When InGeO3 in P-31m is calculated with r2SCAN meta-GGA, the lattice thermal conductivity κa at 300 K from r2SCAN BTE calculations is 23.51 W/(m K), the b-axis κl at T = 300 K obtained by solving the BTE with the r²SCAN functional is 23.51 W/(m K), the c-axis phonon thermal conductivity κph at T = 300 K (Boltzmann transport equation, r²SCAN meta-GGA) is 12.70 W/(m K), the r2SCAN BTE mean free path Λ50 at 50% thermal conductivity accumulation at 300 K is 227.4 nm, the isotropic average of the lattice thermal conductivity tensor at 300 K without isotopic disorder (phonon Boltzmann equation, r2SCAN meta-GGA) is 20.09 W/(m K) and the τ_4ph⁻¹/τ_tot⁻¹ for heat-carrying modes (r2SCAN-BTE, T = 300 K) is 4.0 %. When CaMg3O4 in Imm2 is calculated with r2SCAN meta-GGA, the lattice thermal conductivity κa at 300 K from r2SCAN BTE calculations is 16.24 W/(m K), the b-axis κl at T = 300 K obtained by solving the BTE with the r²SCAN functional is 26.13 W/(m K), the c-axis phonon thermal conductivity κph at T = 300 K (Boltzmann transport equation, r²SCAN meta-GGA) is 13.67 W/(m K), the r2SCAN BTE mean free path Λ50 at 50% thermal conductivity accumulation at 300 K is 50.6 nm, the isotropic average of the lattice thermal conductivity tensor at 300 K without isotopic disorder (phonon Boltzmann equation, r2SCAN meta-GGA) is 18.97 W/(m K) and the proportion of the scattering of heat-conducting phonons due to four-phonon processes at 300 K with the r²SCAN meta-GGA is 9.32 %. When gallium antimonide is calculated with r²SCAN+rVV10, the lattice thermal conductivity κa at 300 K from r2SCAN BTE calculations is 37.55 W/(m K), the b-axis κl at T = 300 K obtained by solving the BTE with the r²SCAN functional is 37.55 W/(m K), the c-axis phonon thermal conductivity κph at T = 300 K (Boltzmann transport equation, r²SCAN meta-GGA) is 37.55 W/(m K), the r2SCAN BTE mean free path Λ50 at 50% thermal conductivity accumulation at 300 K is 459.2 nm, the isotropic average of the lattice thermal conductivity tensor at 300 K without isotopic disorder (phonon Boltzmann equation, r2SCAN meta-GGA) is 38.49 W/(m K) and the τ_4ph⁻¹/τ_tot⁻¹ for heat-carrying modes (r2SCAN-BTE, T = 300 K) is 22.3 %. Experiment gives GaSb (F-43m) a thermal conductivity of 0.35 W/(cm K) (zincblende, 300 K) and a thermal conductivity of 33 W/(m K) (cubic, 300 K). When PoSe2 in C2/m is calculated with r²SCAN+rVV10, the lattice thermal conductivity κa at 300 K from r2SCAN BTE calculations is 1.06 W/(m K), the b-axis κl at T = 300 K obtained by solving the BTE with the r²SCAN functional is 3.65 W/(m K), the c-axis phonon thermal conductivity κph at T = 300 K (Boltzmann transport equation, r²SCAN meta-GGA) is 3.48 W/(m K), the r2SCAN BTE mean free path Λ50 at 50% thermal conductivity accumulation at 300 K is 16.4 nm, the isotropic average of the lattice thermal conductivity tensor at 300 K without isotopic disorder (phonon Boltzmann equation, r2SCAN meta-GGA) is 2.75 W/(m K) and the τ_4ph⁻¹/τ_tot⁻¹ for heat-carrying modes (r2SCAN-BTE, T = 300 K) is 10.4 %. When cadmium oxide in P6_3/mmc is calculated with r2SCAN meta-GGA, the lattice thermal conductivity κa at 300 K from r2SCAN BTE calculations is 12.31 W/(m K), the b-axis κl at T = 300 K obtained by solving the BTE with the r²SCAN functional is 12.31 W/(m K), the c-axis phonon thermal conductivity κph at T = 300 K (Boltzmann transport equation, r²SCAN meta-GGA) is 21.07 W/(m K), the r2SCAN BTE mean free path Λ50 at 50% thermal conductivity accumulation at 300 K is 57.8 nm, the isotropic average of the lattice thermal conductivity tensor at 300 K without isotopic disorder (phonon Boltzmann equation, r2SCAN meta-GGA) is 15.53 W/(m K) and the τ_4ph⁻¹/τ_tot⁻¹ for heat-carrying modes (r2SCAN-BTE, T = 300 K) is 12.8 %. We ran r²SCAN+rVV10 on Zn4TeS3 in R3m and found that its lattice thermal conductivity κa at 300 K from r2SCAN BTE calculations is 12.77 W/(m K), its b-axis κl at T = 300 K obtained by solving the BTE with the r²SCAN functional is 12.77 W/(m K), its c-axis phonon thermal conductivity κph at T = 300 K (Boltzmann transport equation, r²SCAN meta-GGA) is 8.93 W/(m K), its r2SCAN BTE mean free path Λ50 at 50% thermal conductivity accumulation at 300 K is 157.2 nm, its isotropic average of the lattice thermal conductivity tensor at 300 K without isotopic disorder (phonon Boltzmann equation, r2SCAN meta-GGA) is 12.01 W/(m K) and its τ_4ph⁻¹/τ_tot⁻¹ for heat-carrying modes (r2SCAN-BTE, T = 300 K) is 15.0 %. When corundum-type Mg4Nb2O9 is calculated with r2SCAN meta-GGA, the lattice thermal conductivity κa at 300 K from r2SCAN BTE calculations is 7.41 W/(m K), the b-axis κl at T = 300 K obtained by solving the BTE with the r²SCAN functional is 7.41 W/(m K), the c-axis phonon thermal conductivity κph at T = 300 K (Boltzmann transport equation, r²SCAN meta-GGA) is 7.77 W/(m K), the r2SCAN BTE mean free path Λ50 at 50% thermal conductivity accumulation at 300 K is 48.5 nm, the isotropic average of the lattice thermal conductivity tensor at 300 K without isotopic disorder (phonon Boltzmann equation, r2SCAN meta-GGA) is 7.60 W/(m K) and the τ_4ph⁻¹/τ_tot⁻¹ for heat-carrying modes (r2SCAN-BTE, T = 300 K) is 5.7 %. When GaGeO3 in P-31m is calculated with r2SCAN meta-GGA, the lattice thermal conductivity κa at 300 K from r2SCAN BTE calculations is 30.06 W/(m K), the b-axis κl at T = 300 K obtained by solving the BTE with the r²SCAN functional is 30.06 W/(m K), the c-axis phonon thermal conductivity κph at T = 300 K (Boltzmann transport equation, r²SCAN meta-GGA) is 20.11 W/(m K), the r2SCAN BTE mean free path Λ50 at 50% thermal conductivity accumulation at 300 K is 184.7 nm, the isotropic average of the lattice thermal conductivity tensor at 300 K without isotopic disorder (phonon Boltzmann equation, r2SCAN meta-GGA) is 27.28 W/(m K) and the τ_4ph⁻¹/τ_tot⁻¹ for heat-carrying modes (r2SCAN-BTE, T = 300 K) is 3.0 %. We ran r2SCAN meta-GGA on Cu9Be4AuSi4B2S20 in I-4 and found that its lattice thermal conductivity κa at 300 K from r2SCAN BTE calculations is 1.26 W/(m K), its b-axis κl at T = 300 K obtained by solving the BTE with the r²SCAN functional is 1.26 W/(m K), its c-axis phonon thermal conductivity κph at T = 300 K (Boltzmann transport equation, r²SCAN meta-GGA) is 1.14 W/(m K), its r2SCAN BTE mean free path Λ50 at 50% thermal conductivity accumulation at 300 K is 19.9 nm, its isotropic average of the lattice thermal conductivity tensor at 300 K without isotopic disorder (phonon Boltzmann equation, r2SCAN meta-GGA) is 1.23 W/(m K) and its τ_4ph⁻¹/τ_tot⁻¹ for heat-carrying modes (r2SCAN-BTE, T = 300 K) is 7.7 %. We ran r2SCAN meta-GGA on Cs2SnSe3 in C2/m and found that its lattice thermal conductivity κa at 300 K from r2SCAN BTE calculations is 0.24 W/(m K), its b-axis κl at T = 300 K obtained by solving the BTE with the r²SCAN functional is 0.34 W/(m K), its c-axis phonon thermal conductivity κph at T = 300 K (Boltzmann transport equation, r²SCAN meta-GGA) is 0.22 W/(m K), its r2SCAN BTE mean free path Λ50 at 50% thermal conductivity accumulation at 300 K is 3.7 nm, its isotropic average of the lattice thermal conductivity tensor at 300 K without isotopic disorder (phonon Boltzmann equation, r2SCAN meta-GGA) is 0.29 W/(m K) and its τ_4ph⁻¹/τ_tot⁻¹ for heat-carrying modes (r2SCAN-BTE, T = 300 K) is 31.1 %. When PtHfO4 in P2/c is calculated with r2SCAN meta-GGA, the lattice thermal conductivity κa at 300 K from r2SCAN BTE calculations is 17.65 W/(m K), the b-axis κl at T = 300 K obtained by solving the BTE with the r²SCAN functional is 17.39 W/(m K), the c-axis phonon thermal conductivity κph at T = 300 K (Boltzmann transport equation, r²SCAN meta-GGA) is 22.91 W/(m K), the r2SCAN BTE mean free path Λ50 at 50% thermal conductivity accumulation at 300 K is 118.6 nm, the isotropic average of the lattice thermal conductivity tensor at 300 K without isotopic disorder (phonon Boltzmann equation, r2SCAN meta-GGA) is 19.40 W/(m K) and the τ_4ph⁻¹/τ_tot⁻¹ for heat-carrying modes (r2SCAN-BTE, T = 300 K) is 2.9 %. We ran r²SCAN+rVV10 on Mg2CdSe3 in Cc and found that its lattice thermal conductivity κa at 300 K from r2SCAN BTE calculations is 5.64 W/(m K), its b-axis κl at T = 300 K obtained by solving the BTE with the r²SCAN functional is 4.95 W/(m K), its c-axis phonon thermal conductivity κph at T = 300 K (Boltzmann transport equation, r²SCAN meta-GGA) is 5.48 W/(m K), its r2SCAN BTE mean free path Λ50 at 50% thermal conductivity accumulation at 300 K is 122.0 nm, its isotropic average of the lattice thermal conductivity tensor at 300 K without isotopic disorder (phonon Boltzmann equation, r2SCAN meta-GGA) is 5.43 W/(m K) and its τ_4ph⁻¹/τ_tot⁻¹ for heat-carrying modes (r2SCAN-BTE, T = 300 K) is 16.1 %.